First-principles data

According to r²SCAN, pyrite-type SnN2 has a phonon contribution to the entropy (T = 50 K) of 1.8 J/(mol K), a phonon contribution to the entropy (T = 100 K) of 9.0 J/(mol K), a phonon contribution to the entropy (T = 200 K) of 26.7 J/(mol K), a phonon contribution to the entropy (T = 298 K) of 44.4 J/(mol K), a phonon contribution to the entropy (T = 600 K) of 86.1 J/(mol K) and a phonon contribution to the entropy (T = 1000 K) of 121.5 J/(mol K).
According to r²SCAN, tetragonal Ti4GeSb2 (I4/mcm) has an energy above the ground-state hull of 39 meV/atom, an E_coh of 4.57 eV atom⁻¹, a DOS(EF) of 0.77 per eV per atom, a bare electronic specific heat coefficient γ of 12.74 mJ/(mol K²), a D_calc of 6.33 g/cm³ and a SOC-corrected formation energy of -0.608 eV atom⁻¹.
At the PBEsol+DMFT level, LaAuPd2 (R3m) shows an electronic specific heat coefficient of 4.052 mJ/(mol K²).
According to r²SCAN, tetragonal Zn2Rh5Fe (I4/mmm) has an energy above the ground-state hull of 74 meV/atom, an E_coh of 4.59 eV atom⁻¹, a DOS(EF) of 0.59 per eV per atom, a bare electronic specific heat coefficient γ of 11.12 mJ/(mol K²) and a D_calc of 10.82 g/cm³.
According to PBEsol+DMFT, cubic Mo2Y2O7 (Fd-3m) has an electronic specific heat coefficient of 138.1 mJ/(mol K²).
According to r²SCAN, tetragonal Ir4NiTi5 (P4/mmm) has an energy above the ground-state hull of 49 meV/atom, an E_coh of 6.47 eV atom⁻¹, a DOS(EF) of 0.95 per eV per atom, a bare electronic specific heat coefficient γ of 22.4 mJ/(mol K²), a D_calc of 12.16 g/cm³ and a SOC-corrected formation energy of -0.809 eV atom⁻¹.
At the r²SCAN level, orthorhombic Al2Zr5Sc (Pbam) shows an energy above the ground-state hull of 12 meV/atom, an E_coh of 5.25 eV atom⁻¹, a DOS(EF) of 0.86 per eV per atom, a bare electronic specific heat coefficient γ of 16.24 mJ/(mol K²) and a D_calc of 5.50 g/cm³.
At the r²SCAN level, Ce2Pt8P (Amm2) shows an energy above the ground-state hull of 0.0 meV/atom, an E_coh of 6.15 eV atom⁻¹, a DOS(EF) of 0.68 per eV per atom, a bare electronic specific heat coefficient γ of 17.6 mJ/(mol K²), a D_calc of 15.38 g/cm³ and a SOC-corrected formation energy of -0.952 eV atom⁻¹.
At the r²SCAN level, monoclinic AuPt4La7 (Cm) shows an energy above the ground-state hull of 45 meV/atom, an E_coh of 5.46 eV atom⁻¹, a DOS(EF) of 0.78 per eV per atom, a bare electronic specific heat coefficient γ of 22.0 mJ/(mol K²), a D_calc of 8.93 g/cm³ and a SOC-corrected formation energy of -0.973 eV atom⁻¹.
At the r²SCAN level, tetragonal AgCu3Y2Ge4 (P-4m2) shows an energy above the ground-state hull of 74 meV/atom, an E_coh of 4.28 eV atom⁻¹, a DOS(EF) of 0.37 per eV per atom, a bare electronic specific heat coefficient γ of 8.6 mJ/(mol K²) and a D_calc of 7.27 g/cm³.
According to r²SCAN, alpha-NaFeO2-type HfSrN2 has a S(298.15 K) of 92.48 J/(mol K).
According to PBEsol+DMFT, orthorhombic Ni4ZrHf2Ge2Si2 (Immm) has an electronic specific heat coefficient of 4.98 mJ/(mol K²).